Computed values

Al3Ir2CoZr3 (space group P-62m, #189) / r²SCAN / total magnetic moment per formula unit 0.00 μB
AlFe2Sc6 (space group Immm, #71) / r²SCAN / total spin moment 2.13 μB/formula unit
AlHf4C2 (space group Cmcm, #63) / r²SCAN / total spin moment per formula unit 0.00 μB
Cr4ZrHfN6 (space group P3m1, #156) / GGA-PBE (remark: another spin order may be lower) / total spin moment 10.09 μB per formula unit
PbTlSe2 (space group Pmmn, #59) / r2SCAN+rVV10 / net moment per formula unit 0.00 μB
TbNaSe2 (space group R-3m, #166) / r²SCAN (remark: 4f moments left out) / net magnetic moment 0.00 μB per formula unit
Fe2GeO5 (space group I41/amd, #141) / PBE+U / total magnetization per formula unit 0.00 μB
Cs2KMoBr6 (space group Fm-3m) / GGA-PBEsol (remark: other calculations of this phase find no net moment) / total spin moment 3.0 μB/formula unit